Calculated properties

- GaAl2As2Sb [I-4m2, tetragonal], +1.5% uniaxial strain along [100]: DFT (PBEsol) (remark: without LO-TO splitting) highest Γ-point phonon frequency 360 cm^-1
- LiTlS [P4/nmm, tetragonal], Tl vacancy (V_Tl): hybrid DFT (HSE06) acceptor level (0/-) above E_v 0.00 eV, acceptor level (0/-) below E_c 1.51 eV
- Ti4Te5S [C2/m, monoclinic]: DFT (r2SCAN) shear modulus 36.9 GPa, Young modulus 89.8 GPa, Poisson ratio (ν) 0.22, crystallographic density D_x 6.07 g/cm³, modulus of hydrostatic compression 51.8 GPa, A_U 0.19
- FeRh3Al2 [P4/mmm, tetragonal]: DFT (r2SCAN) ΔH_f -0.9 eV per atom
- Bi2CuRhO6 [P21/c]: hybrid DFT (HSE06) theoretical energy gap 0.8 eV
- BaSrF2 [R-3m]: DFT (r2SCAN) (remark: may be too low, without LO-TO splitting) highest phonon frequency ω_max 282 cm^-1
- NiB [Cmcm]: rev-vdW-DF2 ΔH_f -0.2 eV per atom [lab value: formation enthalpy = -46.4 kJ/mol (orthorhombic, 298 K)]
- ErPdPb [P-62m, hexagonal]: DFT (r2SCAN) wavelength of the dip in reflectivity 470 nm, reflectance at the dip 43 %
- CsDyZnTe3 [Cmcm, orthorhombic], on the r2SCAN+rVV10 structure: G0W0 from r2SCAN (remark: 4f levels left out) theoretical lowest direct bandgap 2.71 eV [lab value: band gap = 2.12 eV (orthorhombic, approximate)]
- Y4PtAg3 [Pmm2]: DFT (r2SCAN) ρλ figure of merit along the worst transport axis 29.3 ×10⁻¹⁶ Ω m²
- Cs2RbOsO4 [C2]: DFT (r2SCAN) onset of opposite-spin states below the top of the valence band 1.47 eV, opposite-spin CBM relative to the overall CBM 0.25 eV
- NaSmTe2 [R-3m]: r2SCAN+rVV10 B_0 33 GPa
- Li7MnN4 [P4_2/nmc, tetragonal]: hybrid DFT (HSE06) theoretical energy gap 2.4 eV
- Sr2Cu3O5 [Cmmm, orthorhombic], interstitial Sr diffusion, ion charge: 2, path: the easiest: r2SCAN on a learned potential's paths migration energy 1.55 eV
- Mg4MnNi7 [C222_1, orthorhombic], middle pair: DFT (LDA) (remark: doubtful: it includes the strain energy of another functional's geometry) E(pair) − E(isolated defects) 0.099 eV
- La2MgCoSn [P4/mmm, tetragonal]: DFT (r2SCAN) Sn 5s orbital occupancy per atom 1.5, mean energy of the filled tin 5s states measured from the Fermi level -6.77 eV, Sn 5p orbital occupancy per atom 3.2, mean energy of the filled tin 5p states measured from the Fermi level -1.34 eV
- La3Cu2Te7 [Ama2]: r2SCAN+rVV10 plasma frequency ω_p 3.39 eV, root-mean-square Fermi velocity 13.5 ×10⁵ m/s, product of resistivity and mean free path 57.5 ×10⁻¹⁶ Ω m², smallest principal plasma frequency 0.13 eV, maximum plasma frequency 5.88 eV, ρλ along the most favorable axis 19.2 ×10⁻¹⁶ Ω m²
- Nb7V [I4/mmm, tetragonal]: DFT (PBEsol) lowest zone-center optical phonon frequency (negative if imaginary) 107.8 cm^-1, ρ_ab (phonon-limited, 300 K) 25.14 μΩ·cm, c-axis resistivity due to electron-phonon scattering at 300 K 30.82 μΩ·cm, λ 1.365, electron mean free path at 300 K 1.976 nm
- Pm2BiI2 [R-3m, rhombohedral]: rev-vdW-DF2 crystallographic density D_x 6.79 g/cm³, energy above the lowest-energy combination of other phases -28 meV/atom, DOS at E_F 0.32 per eV per atom
- Cs3RbNa2As2 [P3m1], (11-20) surface, 8.1 Å film: DFT (PBEsol) theoretical energy gap 0.0 eV
- kesterite Ag2ZnGeS4, Li at the Zn position (Li_Zn): r2SCAN with HSE06 band edges number of unpaired electrons in the 0 charge state 1, number of unpaired electrons in the -1 charge state 0.00
- Sr3CaCu4O8(001) [Pmmm, orthorhombic], SrO-terminated, with CuO, SrO, CuO and CaO beneath, from the bulk band edges: DFT (r2SCAN) surface electron affinity (EA) 2.5 eV
- orthorhombic Pb2MnWO6 [Pnma, orthorhombic]: r2SCAN+U conduction-band density-of-states effective mass 4.4 m0, effective density of states at the conduction band edge at 300 K 2.3e+20 cm⁻³, gap to the next-higher conduction band in the same spin channel 0.03 eV, m_h* 6.8 m0, valence band DOS mass 10 m0, N_v at 300 K 8.1e+20 cm⁻³
- AgBiOF2 [Cmcm, orthorhombic], at 300 K: DFT (r2SCAN) cutoff frequency for 50% of the phonon heat transport in 100 nm grains 54 cm^-1, cutoff frequency for 90% of the phonon heat transport in 100 nm grains 242 cm^-1
- Zr2Rh5AlB2 [P4/mbm, tetragonal]: DFT (r2SCAN) B 2p orbital occupancy per atom 2.5, mean energy of the filled boron 2p states measured from the Fermi level -4.82 eV
- Al2TeSe4 [I4/m, tetragonal]: AMSET without the carriers' screening of phonons (r2SCAN's bands fitted to HSE06's, with spin-orbit coupling) p-type carrier mobility at 600 K computed with AMSET 4 cm²/(V s), AMSET power factor S²σ at optimal hole doping at 600 K 4.7 μW/(cm K²), p-type Seebeck coefficient S (10¹⁹ cm⁻³, 600 K, AMSET) 450 μV/K, p-type zT_max at 600 K for an assumed κ_lat 0.25, AMSET hole mobility along the second-best axis at 600 K 4 cm²/(V s), hole POP scattering rate at 600 K (undoped crystal) 332.4 per ps
- PdSnSe4 [C2/m], started as C2/m: hybrid DFT (HSE06) theoretical energy gap 0.4 eV
- Sr3CrSbO7 [I4mm, tetragonal]: r2SCAN+U chromium electric field gradient (V_zz) 5.15 ×10²¹ V/m², asymmetry parameter of the electric field gradient at Cr 0.00, magnitude of C_Q(Cr) 18.7 MHz, highest Cr NQR frequency 9.35 MHz, antimony electric field gradient (V_zz) -17.9 ×10²¹ V/m², asymmetry parameter of the electric field gradient at Sb 0.00
- MoN [P63/mmc], +2.4% uniaxial strain along [1-100], other dimensions held: DFT (PBEsol) density of states N(E) averaged over approximately E_F ± 0.2 eV 0.395 states/eV per atom, strain-induced change in total energy 10.90 meV/atom, uniaxial stress (tension positive) 14.44 GPa
- CuInSiS4 [I-4, tetragonal]: hybrid DFT (HSE06) theoretical energy gap 2.7 eV
- chromium monoboride (010) [Cmcm] grown on Sr3Sn2O7(100) [Cmcm]: r2SCAN+rVV10 shortest nearest-neighbor distance across the interface 2.13 Å, interfacial dipole shift 2.79 eV
- MnGeF6 [Fm-3m]: r2SCAN+U mean Mn spin moment together with the spin it induces in its surroundings 5 μ_B